Task: estimate the PBEsol result for Nb$_{3}$CaO$_{6}$ in Immm, no. 71.
Answer: unit-cell volume 478.4 Å³, number of formula units Z 4 and volume per atom 11.96 Å³